Simulation summary

SrCu2O3 (space group Cmmm) by PET-OMat, quasi-harmonic to first order (on a structure that the potential relaxed and DFT didn't) → mean linear thermal expansion at 300 K by a learned potential 11.1 10⁻⁶/K, mean linear thermal expansion from 300 to 1000 K by a learned potential 12.3 10⁻⁶/K, thermal expansion along a at 300 K by a learned potential 17.8 10⁻⁶/K, thermal expansion along b at 300 K by a learned potential 3.2 10⁻⁶/K, thermal expansion along c at 300 K by a learned potential 12.4 10⁻⁶/K
Ag2MgSe2 (space group P-3m1) by DD-r2SCANH with spin-orbit coupling → calculated band gap 1.0 eV